r2SCAN run on andalusite-type Al₂GeO₅(110), top layer 2 O, then half a plane of Al₂Ge₂O₂ and O finished: Δz of surface O (positive away from the slab center) = -0.12 Å
r2SCAN run on Sc₈RhPd₂(001) [C2/m], top layer Sc, then ScPd finished: Δz of surface Sc (positive away from the slab center) = -0.18 Å
r2SCAN run on InRhO₃ perovskite(100), top layer 2 O, then InO finished: Δz of surface O (positive away from the slab center) = -0.20 Å
r2SCAN+U run on MnSeO3 [P21/c], (011) surface, ending in O over Mn and SeO2 finished: Δz of surface O (positive away from the slab center) = -0.06 Å
r2SCAN+rVV10 run on C₂H₁₂F₆N₂O₆P₂U₂(011) [P-1], top layer HF, then H and O finished: Δz of surface H (positive away from the slab center) = -0.01 Å, Δz of surface F (positive away from the slab center) = -0.17 Å
r2SCAN+rVV10 run on VO(S₂O₇)(SO₄) [P-1], (010) slab, top layer O, then 4 O finished: Δz of surface O (positive away from the slab center) = -0.17 Å
r2SCAN run on Mg3Pd4In [I4/mmm], (001) surface, ending in half a plane of MgIn over 2 Pd finished: Δz of surface Mg (positive away from the slab center) = -0.23 Å, Δz of surface In (positive away from the slab center) = -0.20 Å
r2SCAN run on Sr₂Cu₃O₄Cl₂(103) [I4/mmm], top layer half a plane of Cu, then O₂Cl finished: Δz of surface Cu (positive away from the slab center) = 0.15 Å
r2SCAN+U run on BaNi3V2O8(OH)2 [R-3m], (01-12) surface, ending in H over half a plane of Ni and O finished: Δz of surface H (positive away from the slab center) = 0.25 Å
r2SCAN run on Zr5Sb3 [Pnma], (100) surface, ending in Zr over Zr, 2 Sb, 2 Zr, Sb and 2 Zr finished: Δz of surface Zr (positive away from the slab center) = -0.25 Å
r2SCAN run on CuAuGa₂O₄(11-20) [P-6m2], top layer CuAuGa₂O₄, then CuAuGa₂O₄ finished: Δz of surface Cu (positive away from the slab center) = -0.12 Å, Δz of surface Au (positive away from the slab center) = 0.04 Å, Δz of surface Ga (positive away from the slab center) = -0.20 Å, Δz of surface O (positive away from the slab center) = 0.03 Å
r2SCAN run on GaZr₂(PO₄)₃(10-14) [R-3c], top layer ZrO₂, then O finished: Δz of surface Zr (positive away from the slab center) = -0.31 Å, Δz of surface O (positive away from the slab center) = 0.15 Å
r2SCAN+rVV10 run on RbPrTe4 [P4/nbm], (101) surface, ending in Te over Te finished: Δz of surface Te (positive away from the slab center) = -0.09 Å
r2SCAN+rVV10 run on EuGeS₃(001) [P-1], top layer 3 S, then Eu finished: Δz of surface S (positive away from the slab center) = 0.02 Å
r2SCAN run on Pa [I4/mmm], (100) surface, ending in Pa over Pa finished: Δz of surface Pa (positive away from the slab center) = -0.19 Å
r2SCAN run on SrAs₂O₆(10-10) [P-31m], top layer 2 O, then As finished: Δz of surface O (positive away from the slab center) = 0.32 Å
r2SCAN run on ZnB₄O₇(110) [Cmcm], top layer BO, then 3 O finished: Δz of surface O (positive away from the slab center) = -0.04 Å, Δz of surface B (positive away from the slab center) = -0.33 Å
r2SCAN run on K₂Ca(SO₄)₂·H₂O(010) [P2₁/m], top layer K, then 2 O finished: Δz of surface K (positive away from the slab center) = -0.18 Å
r2SCAN run on NdMnB₄(110) [Pbam], top layer NdB, then B finished: Δz of surface B (positive away from the slab center) = -0.18 Å, Δz of surface Nd (positive away from the slab center) = 0.03 Å
r2SCAN+U run on PbCrO(BO₃) [Pnma], (001) slab, top layer Pb, then B, 2 O and O finished: Δz of surface Pb (positive away from the slab center) = -0.15 Å
r2SCAN run on Sc₂Pt₄GaAl(10-11) [P-3m1], top layer half a plane of Al, then Sc finished: Δz of surface Al (positive away from the slab center) = -0.26 Å
r2SCAN+rVV10 run on Nb₂Se₉(1-10) [P-1], top layer Se, then Se and Se finished: Δz of surface Se (positive away from the slab center) = 0.01 Å
r2SCAN run on Au₄Ga(010) [Cmmm], top layer 2 Au, then Ga finished: Δz of surface Au (positive away from the slab center) = -0.04 Å
r2SCAN+rVV10 run on Cs6GaSb3 [P21/m], (10-1) surface, ending in Cs over Cs and Ga finished: Δz of surface Cs (positive away from the slab center) = 0.06 Å